Simulation summary

Within PET-OMAD-S (machine-learned potential), NbTaSi2C4 (P3m1, #156) is found to have a lowest zone-centre optic mode frequency (negative when imaginary) of 69.89 cm^-1.

Co2N (Pnnm) (+5.4% shear strain between [001] and [100]) was studied in PET-OMAD-S (machine-learned potential), where its lowest zone-centre optic mode frequency (negative when imaginary) equals 120.2 cm^-1.

Within PBEsol+D3(BJ)-ATM+SOC, IrSF (P3m1) (at 4 GPa) is found to have a lowest zone-centre optic mode frequency (negative when imaginary) of 257.3 cm^-1.

Li4OBr2 (I4/mmm, #139) was studied in PBEsol+D3, where its lowest zone-centre optic mode frequency (negative when imaginary) equals 92.52 cm^-1.

HfMoGe (Pnma, #62) ((010) biaxial strain, ε∥ = +1%, ε⊥ = 0) was studied in r2SCAN meta-GGA, where its lowest zone-centre optic mode frequency (negative when imaginary) equals 82.11 cm^-1.

Mg2ScPd3 (P4/mmm, #123) (under uniaxial strain of -1.5% in the [110] direction) was studied in HSE06 hybrid DFT, where its lowest zone-centre optic mode frequency (negative when imaginary) equals 86.01 cm^-1.

CaLiAl (P-62m, #189) was studied in PET-OMat-S (machine-learned potential) (remark: doubtful: it relaxed to a cell whose proportions differ from the given one's by over 8%), where its lowest zone-centre optic mode frequency (negative when imaginary) equals 45.05 cm^-1.

HfAu2 (I4/mmm, #139) (same cell size and shape as TiAu2) was studied in r2SCAN meta-GGA, where its lowest zone-centre optic mode frequency (negative when imaginary) equals 122.6 cm^-1.

In3Ga2AlP6 (P3m1) was studied in PET-MAD-S 1.6 (machine-learned potential), where its lowest zone-centre optic mode frequency (negative when imaginary) equals 39.72 cm^-1, its direction-averaged lattice contribution to the thermal conductivity at 300 K equals 28.93 W/m·K, its in-plane (⊥ c) lattice thermal conductivity at 300 K equals 33.20 W/m·K, its lattice contribution to the c-axis thermal conductivity at 300 K equals 20.40 W/m·K and its lattice thermal conductivity (κxx + κyy + κzz)/3 at 300 K with one isotope per element equals 29.32 W/m·K.

Within r2SCAN meta-GGA, SrCo2Sn2 (I4/mmm, #139) is found to have a lowest zone-centre optic mode frequency (negative when imaginary) of 89.80 cm^-1.

BeCd2Zn5Se8 (R3m, #160) was studied in r2SCAN meta-GGA, where its lowest zone-centre optic mode frequency (negative when imaginary) equals 21.66 cm^-1.

Within PET-OMat-S (machine-learned potential), Mg2PbSnTe4 (P2/m, #10) is found to have a lowest zone-centre optic mode frequency (negative when imaginary) of 30.75 cm^-1.

ScGaO3 (P63/mmc, #194) was studied in CHGNet 0.3.0 (machine-learned potential), where its lowest zone-centre optic mode frequency (negative when imaginary) equals -106.0 cm^-1.

Ga2Al4P3As3 (P-4m2, #115) was studied in PET-MAD-S 1.6+D3(BJ) (machine-learned potential), where its lowest zone-centre optic mode frequency (negative when imaginary) equals 65.88 cm^-1, its direction-averaged lattice contribution to the thermal conductivity at 300 K equals 37.13 W/m·K, its in-plane (⊥ c) lattice thermal conductivity at 300 K equals 43.42 W/m·K, its lattice contribution to the c-axis thermal conductivity at 300 K equals 24.57 W/m·K and its lattice thermal conductivity (κxx + κyy + κzz)/3 at 300 K with one isotope per element equals 37.70 W/m·K.

Within PET-OMat-S (machine-learned potential), CrFeCoSi (F-43m, #216) is found to have a lowest zone-centre optic mode frequency (negative when imaginary) of 249.1 cm^-1.

VGa (Cmcm, #63) (same cell size and shape as TaGa) was studied in HSE06 hybrid DFT, where its lowest zone-centre optic mode frequency (negative when imaginary) equals -42.53 cm^-1.

ZnInGaHfN4 (Pm) was studied in DFT (PBEsol), where its lowest zone-centre optic mode frequency (negative when imaginary) equals 90.37 cm^-1.

Within DFT (PBEsol), BiNbO4 (Cmc21) (-1% biaxial strain in the (001) plane) is found to have a lowest zone-centre optic mode frequency (negative when imaginary) of 25.55 cm^-1, an average high-frequency dielectric constant of 6.581 and a directionally averaged long-wavelength refractive index of 2.565.

Within r2SCAN meta-GGA, CsKScInCl6 (R3, #146) is found to have a lowest zone-centre optic mode frequency (negative when imaginary) of 43.02 cm^-1, an average high-frequency dielectric constant of 3.148, a directionally averaged long-wavelength refractive index of 1.774 and a birefringence (ne − no) of -0.027.

Within r2SCAN meta-GGA, WMnIrRh (I-4m2) (remark: not the ground state) is found to have a lowest zone-centre optic mode frequency (negative when imaginary) of 135.2 cm^-1.

Within r2SCAN meta-GGA, TaNb2Rh3 (P4/mmm, #123) is found to have a lowest zone-centre optic mode frequency (negative when imaginary) of 77.47 cm^-1.

Within HSE06 hybrid DFT, LiScSn2O6 (R3, #146) is found to have a lowest zone-centre optic mode frequency (negative when imaginary) of 166.6 cm^-1.

Within HSE06 hybrid DFT, Fe2Co (I4/mmm, #139) (at a pressure of 4 GPa) is found to have a lowest zone-centre optic mode frequency (negative when imaginary) of 260.3 cm^-1.

Within DFT (PBEsol), Pb4SnSTe4 (R-3m, #166) is found to have a lowest zone-centre optic mode frequency (negative when imaginary) of 32.14 cm^-1.